{"compound": "rhombohedral niobium vanadium tungsten carbide (Nb2VWC3)", "space_group": "No. 160", "method": "DFT (PBEsol)", "unit cell volume (hexagonal axes) [Å³]": 239.3, "number of atoms in the cell": 21}
{"compound": "K3Ca2TaO6", "space_group": "C2/m", "method": "DFT (r2SCAN)", "unit cell volume (24 atoms) [Å³]": 358.3}
{"compound": "In2Sn2Bi", "space_group": "Cmcm", "method": "DFT (r2SCAN)", "unit cell volume (20 atoms) [Å³]": 581.2}
{"compound": "orthorhombic Zn5STe4", "space_group": "No. 44", "method": "DFT (r2SCAN)", "unit cell volume [Å³]": 531.5, "number of formula units Z": 2}
{"compound": "LuTaO4", "space_group": "Pc", "method": "DFT (PBEsol)", "unit cell volume (12 atoms) [Å³]": 144.5}
{"compound": "ScPdPtZn", "space_group": "F-43m", "method": "PET-OMat-S (machine-learned potential)", "unit cell volume (16 atoms) [Å³]": 259.7, "volume per atom [Å³]": 16.23}
{"compound": "rhombohedral Ga3Al4P6Sb", "space_group": "No. 160", "method": "r²SCAN+rVV10", "unit cell volume (hexagonal axes) [Å³]": 898.0, "number of atoms in the cell": 42, "volume per atom [Å³]": 21.38}
{"compound": "orthorhombic potassium lanthanum tin oxide (KLaSn2O6)", "space_group": "No. 38", "method": "PET-OMat-S (machine-learned potential)", "unit cell volume (Z = 2) [Å³]": 277.9, "volume per atom [Å³]": 13.89}
{"compound": "ZnC2N2S2", "space_group": "C2/m", "method": "r²SCAN+rVV10", "unit cell volume [Å³]": 235.1, "number of formula units Z": 2}
{"compound": "orthorhombic Cu3NbTe2S2", "space_group": "No. 35", "method": "DFT (PBEsol)", "unit cell volume (Z = 2) [Å³]": 360.6}
{"compound": "ZnO", "space_group": "F-43m", "method": "rSCAN", "unit cell volume (8 atoms) [Å³]": 94.67}
{"compound": "monoclinic ZrGeSiN4", "space_group": "No. 8", "method": "PET-OMAD-S (machine-learned potential)", "unit cell volume (Z = 4) [Å³]": 306.6}
{"compound": "LaY3P4", "space_group": "I4/mmm", "method": "DFT (PBE)", "unit cell volume [Å³]": 384.5, "number of atoms in the cell": 16}
{"compound": "Ag3CuI4", "space_group": "P-43m", "method": "PBE+D3", "unit cell volume [Å³]": 265.4, "number of atoms in the cell": 8}
{"compound": "tetragonal MoPb2 intermetallic", "space_group": "No. 140", "method": "mBEEF", "unit cell volume [Å³]": 266.8, "number of atoms in the cell": 12, "volume per atom [Å³]": 22.24}
{"compound": "orthorhombic hafnium zirconium sulfide (HfZrS4)", "space_group": "No. 59", "method": "DFT (PBE)", "unit cell volume [Å³]": 247.6, "number of formula units Z": 2}